First-principles data

According to r²SCAN, K₂NaO(NO₂) in I4cm has a conventional cell volume (Z = 4) of 485.8 Å³.
According to GGA-PBEsol, SrMgGaGe₂ in I-4m2 has a conventional cell volume of 219.6 Å³, a number of formula units Z of 2 and a volume per atom of 21.96 Å³.
According to GGA-PBEsol, ZnIn₂Se₄ in C2 has a conventional cell volume (Z = 2) of 369.0 Å³.
According to r²SCAN, Li₃US₄ in I4/mmm has a conventional cell volume of 299.8 Å³, a number of formula units Z of 2 and a volume per atom of 18.74 Å³.
According to r²SCAN, Y3Mg3Pt4Au2 in P-3m1 has a conventional cell volume (12 atoms) of 231.5 Å³ and a volume per atom of 19.29 Å³.
At the PET-OMat-S (machine-learned potential) level, BaFe₂P₂ in I4/mmm shows a conventional cell volume (Z = 2) of 180.9 Å³.
At the rVV10 level, Pt₃Ni₄Cu in I4/mmm shows a conventional cell volume of 212.4 Å³ and a number of formula units Z of 2.
According to HSE06+D3, AgSi2As3 in Cmc21 has a conventional cell volume of 512.2 Å³ and a number of atoms in the cell of 24.